## Ti6SeO5 [P-62m]
MACE-MPA-0 (machine-learned potential) results
unit cell volume (12 atoms): 130.2 Å³

## Al2 O5 Sr2 [Cc, No. 9]
r2SCAN meta-GGA results
unit cell volume: 489.2 Å³
number of atoms in the cell: 36
volume per atom: 13.59 Å³

## MgCN2 [C2/m]
PET-OMat-S (machine-learned potential) results
cell volume V: 89.60 Å³
number of atoms in the cell: 8

## Ga5PAs3Sb [Imm2]
r2SCAN+rVV10 results
unit cell volume (20 atoms): 462.1 Å³

## monoclinic NaSbS2 [C2/c]
PBE0 results
volume of the conventional unit cell (16 atoms): 393.9 Å³

## Al1 Ru5 W4 [P4/mmm, No. 123]
r2SCAN meta-GGA results
volume of the conventional unit cell: 145.0 Å³
number of formula units Z: 1
volume per atom: 14.50 Å³

## Se2 Si1 [Fdd2, No. 43]
PET-MAD-S 1.6+D3(BJ) (machine-learned potential) results
cell volume: 606.3 Å³
number of formula units Z: 8
volume per atom: 25.26 Å³

## Na1 O6 Ru1 Sr3 [R-3c, No. 167]
r2SCAN meta-GGA results
cell volume V (hexagonal axes): 924.7 Å³
number of formula units Z: 6

## C1 Ga1 Nb1 Ti1 [P63mc, No. 186]
r2SCAN meta-GGA results
conventional cell volume (Z = 2): 111.7 Å³
volume per atom: 13.96 Å³

## Y2Pt2In [P4/mbm]
DFT (PBEsol) results
cell volume (Z = 2): 213.7 Å³

## B1 Co1 [Pnma, No. 62]
PET-OMat-S (machine-learned potential) results
volume of the unit cell (8 atoms): 62.14 Å³
volume per atom: 7.767 Å³

## N4 Si2 Zr1 [I-42d, No. 122]
DFT (PBE) results
volume of the conventional unit cell (28 atoms): 299.9 Å³

## S5 Se1 W2 Zr1 [Cm, No. 8]
r2SCAN+rVV10 results
conventional cell volume (Z = 2): 364.8 Å³

## Mo3 Nb1 [Cmcm, No. 63]
DFT (PBEsol) results
unit cell volume (16 atoms): 252.6 Å³

## anatase (TiO2)
r2SCAN+U results
unit-cell volume (12 atoms): 137.6 Å³

## Ge2 Ni3 Sn1 [Immm, No. 71]
r2SCAN meta-GGA results
cell volume (24 atoms): 354.2 Å³

## Mg1 Ti1 Zr2 [P4/mmm, No. 123]
MACE-MPA-0 (machine-learned potential) results
unit cell volume (Z = 1): 86.10 Å³

## Be2 Hg1 P2 [P-3m1, No. 164]
optB88-vdW results
unit-cell volume: 80.46 Å³
number of formula units Z: 1

## Li1 Ru1 [P-6m2, No. 187]
r2SCAN meta-GGA results
volume of the unit cell: 26.70 Å³
number of atoms in the cell: 2
volume per atom: 13.35 Å³

## K2Na2OI2 [I4/mmm]
PET-OMAD-S+D3(BJ) (machine-learned potential) results
volume of the unit cell: 393.7 Å³
number of formula units Z: 2

## Sn2 Ta1 [P6222, No. 180]
HSE06 hybrid DFT results
volume of the conventional unit cell: 183.5 Å³
number of atoms in the cell: 9

## F4 Sc1 Tl1 [P4/mmm, No. 123]
r2SCAN meta-GGA results
conventional cell volume: 107.0 Å³
number of atoms in the cell: 6

## Ag1 P5 Si3 Zn1 [P1, No. 1]
HSEsol results
unit cell volume: 188.2 Å³
number of atoms in the cell: 10

## simple cubic As
r2SCAN meta-GGA results
volume of the conventional unit cell (1 atom): 19.83 Å³
volume per atom: 19.83 Å³

## As1 C1 Na1 O1 [R-3, No. 148]
r2SCAN meta-GGA results
remark: doubtful: two programs disagree under PBEsol
unit cell volume (hexagonal axes, Z = 18): 1316 Å³

## C1 Ge1 Sn1 Zr1 [R3m, No. 160]
rVV10 results
unit-cell volume (hexagonal axes): 264.7 Å³
number of formula units Z: 3

## Co3 Fe2 Ni1 [Cm, No. 8]
DFT (PBE) results
volume of the conventional unit cell: 135.3 Å³
number of formula units Z: 2

## As2 O6 Pd1 [P-31m, No. 162]
r2SCAN+rVV10 results
unit cell volume (9 atoms): 94.14 Å³

## Cu2 Ga1 Sr1 [R-3m, No. 166]
MACE-MPA-0 (machine-learned potential) results
cell volume (hexagonal axes, Z = 3): 259.6 Å³

## PtCuAl2 [P-6m2]
DFT-LDA results
volume of the unit cell (Z = 1): 55.45 Å³

## Co4 Mn1 Pt1 [Cmmm, No. 65]
HSE06 hybrid DFT results
unit-cell volume (Z = 2): 157.4 Å³
volume per atom: 13.12 Å³

## O'3-NaNiO2 [C2/m]
DFT (PBE) results
unit cell volume: 81.92 Å³
number of atoms in the cell: 8
volume per atom: 10.24 Å³